Calculated properties

compound, space group, method, remark, result
HfTaC2, I41/amd, r2SCAN, -, magnetic moment 0.00 μB/formula unit
PdHf2O6, Pnma, r2SCAN, -, total magnetic moment 0.00 μB/formula unit
CeB2O4Cl, P-1, r²SCAN+U, -, net moment per formula unit 1.00 μB
CuInW2O8, C2/c, r2SCAN, -, magnetic moment 0.00 μB per formula unit
MnFe2CoNi2, P4mm, HSE06, another spin order may be lower, total magnetic moment per formula unit 12.73 μ_B
Sc3ZnAl, Cmcm, r2SCAN, -, magnetic moment per formula unit 1.29 μB
Fe3Co2Ni, P4/mmm, r2SCAN, -, magnetic moment per formula unit 13.60 μB
Mg3Fe13V8O32, C2/m, r²SCANh, the magnetic order is undecided, magnetic moment per formula unit 0.00 μB
InSb2Se, C2/m, optB86b-vdW, -, total spin moment 0.00 μB/formula unit
TlCu2SbS4, Ama2, HSE06, -, total magnetic moment per formula unit 0.00 μ_B
Rb4Cu3VF12, I4/mmm, r2SCAN, another spin order may be lower, total spin moment 0.96 μB per formula unit
HfOS, C2/m, r²SCAN+rVV10, -, net magnetic moment 0.00 μB per formula unit
HoAgSe2, P3m1, r2SCAN, 4f moments left out, total spin moment 0.00 μB/formula unit
CuPS, Pbcn, r2SCAN, -, total magnetic moment per formula unit 0.00 μB
Mn3Fe2Pt, P3m1, WC, not the ground state, magnetic moment 15.72 μB/formula unit
Ti3O, R-3m, PBEsol, -, net magnetic moment 0.00 μB/formula unit
TiV3O8, Cm, WC, -, total magnetic moment per formula unit 2.99 μB
NaInSb4, F222, r²SCAN+rVV10, -, magnetic moment 0.00 μB per formula unit
TiRh2NiB, P4/mmm, LDA, another spin order may be lower, net magnetic moment 0.55 μB per formula unit
SrB2S4, R-3, r2SCAN, -, magnetic moment per formula unit 0.00 μB
CaMn3Te4, P-3m1, PBEsol, not the ground state, net magnetic moment 12.12 μB per formula unit
Ti8AlC4, I4/m, r2SCAN, -, total spin moment 0.00 μB per formula unit
Ag8Cd3Zn12Ga8SnS32, P1, r²SCANh, -, magnetic moment per formula unit 0.00 μB
CrTa4S8, P63/mmc, r2SCAN, -, net moment 0.00 μB/formula unit
BaCaAl2O5, P4/mmm, PBE, -, total magnetic moment 0.00 μB per formula unit
NiB, Cmcm, revTPSS, -, net moment 0.00 μB/formula unit
GdHfN2, R-3m, r2SCAN, -, net moment per formula unit 0.00 μB
Bi13Sb2, C2/m, r²SCAN+rVV10, -, net moment 0.00 μB/formula unit
MgCd4O5, I-4, r²SCANh, -, net moment 0.00 μB/formula unit
CsIn4SbAs, I-4m2, r2SCAN, -, net moment per formula unit 0.00 μB
LiV3N4, Cmmm, r2SCAN, -, net moment 0.30 μB/formula unit
Cs2LiMoF6, Fm-3m, HSE06@PBE, other calculations of this phase find no net moment, total magnetic moment per formula unit 3.0 μ_B